BiIn2Te4 in I4/m by HSE06, on the structure from r2SCAN+rVV10, of the electrons alone, at long wavelengths → birefringence 0.266, refractive index 3.271
ZnV3O8 in Iba2 by HSE06, on the structure from r2SCAN+U, of the electrons alone, at long wavelengths → birefringence 0.008, refractive index 2.086